formula; symmetry; theory; remark; bulk bandgap retention at the surface with a semilocal functional [%]
tetragonal BaCdTe₂; I4/mcm, tetragonal; derived from a search for surface states (r²SCAN+rVV10); may differ on a face or cut of like energy; 100
monoclinic tin(IV) sulfate; P2₁/c, monoclinic; derived from a search for surface states (r²SCAN); may differ on a face or cut of like energy; 39